{"compound": "La₆RhPd₃", "space_group": "P2₁/c", "method": "r2SCAN meta-GGA", "DOS at EF [per eV per atom]": 0.87}
{"compound": "Cu₄Au₃Al₂", "space_group": "P1̄", "method": "r2SCAN meta-GGA", "DOS at EF [per eV per atom]": 0.29}
{"compound": "Pd₃SnTe", "space_group": "Pmc2₁", "method": "r2SCAN meta-GGA", "DOS at EF [per eV per atom]": 0.45}
{"compound": "LiHfAu", "space_group": "P4/nmm", "method": "r2SCAN meta-GGA", "DOS at EF [per eV per atom]": 0.57}
{"compound": "Ti3MnPd2Al3", "space_group": "P-62m", "method": "r2SCAN meta-GGA", "DOS at EF [per eV per atom]": 0.64}
{"compound": "FeZr₆N₄", "space_group": "Cmcm", "method": "r2SCAN meta-GGA", "DOS at EF [per eV per atom]": 0.38}
{"compound": "Ca₂Pd₃GaGe₄", "space_group": "P4̄m2", "method": "r2SCAN meta-GGA", "DOS at EF [per eV per atom]": 0.41}
{"compound": "Ca2Mg3Pt2Ga", "space_group": "Cm", "method": "r2SCAN meta-GGA", "DOS at EF [per eV per atom]": 0.50}
{"compound": "Mg₂IrPd", "space_group": "P4/mmm", "method": "r2SCAN meta-GGA", "DOS at EF [per eV per atom]": 0.28}
{"compound": "Mg8RhBi2", "space_group": "C2/m", "method": "r2SCAN meta-GGA", "DOS at EF [per eV per atom]": 0.29}
{"compound": "ScHf₂Sn", "space_group": "Cmcm", "method": "r2SCAN meta-GGA", "DOS at EF [per eV per atom]": 0.52}
{"compound": "V₅Mo₄Au", "space_group": "P4/mmm", "method": "r2SCAN meta-GGA", "DOS at EF [per eV per atom]": 0.64}
{"compound": "TiNbWZn", "space_group": "P4mm", "method": "r2SCAN meta-GGA", "DOS at EF [per eV per atom]": 0.87}
{"compound": "Hf₃GeC₂", "space_group": "P6₃/mmc", "method": "r2SCAN meta-GGA", "DOS at EF [per eV per atom]": 0.25}
{"compound": "Y₂Au₅Ga₃", "space_group": "Cmc2₁", "method": "r2SCAN meta-GGA", "DOS at EF [per eV per atom]": 0.41}
{"compound": "Hf5Ga3", "space_group": "P63/mcm", "method": "r2SCAN meta-GGA", "DOS at EF [per eV per atom]": 0.67}